DFT results

r2SCAN+rVV10 predicts that CsTl$_2$HCl$_4$ [Fmm2, no. 42] has an enthalpy of formation of -1.29 eV atom⁻¹.

DFT (r2SCAN) gives RbSrGaF$_6$ [P312, no. 149] an enthalpy of formation of -3.36 eV atom⁻¹.

DFT-PBEsol predicts that AlB2-type NbB$_2$ has an enthalpy of formation of -0.79 eV atom⁻¹. When it is measured, the formation enthalpy is -60 kcal/mol (298 K).

r2SCAN+U gives FeF$_4$ [I4$_1$/a, no. 88] an enthalpy of formation of -2.08 eV atom⁻¹.

DFT (r2SCAN) predicts that Nb$_5$Se$_8$ [P6$_3$/mmc, no. 194] has an enthalpy of formation of -1.04 eV atom⁻¹.

DFT (r2SCAN) gives ZrP$_2$O$_7$ [Pa-3, no. 205] an enthalpy of formation of -2.84 eV atom⁻¹.

SCAN+rVV10 predicts that Sr3MgSe2S2 [P4mm] (4 + 4 superlattice) (remark: doubtful: it includes the strain energy of another functional's geometry) has an enthalpy of formation of -2.11 eV atom⁻¹.

MACE-MPA-0 (machine-learned potential) predicts that LaRh$_2$Cu$_4$ [I4/mmm, no. 139] has an enthalpy of formation of -0.21 eV atom⁻¹.

SCAN predicts that MnPSe$_3$ [R-3, no. 148] has an enthalpy of formation of -0.45 eV atom⁻¹.

hybrid DFT (HSE06) gives TiMo3 [Immm] an enthalpy of formation of -0.12 eV atom⁻¹.

DFT (r2SCAN) predicts that Zr$_3$RhAl$_3$Ge$_2$ [P-62m, no. 189] has an enthalpy of formation of -0.80 eV atom⁻¹.

DFT-PBEsol predicts that Hf$_5$Au$_2$B$_8$ [P-3m1, no. 164] has an enthalpy of formation of -0.92 eV atom⁻¹.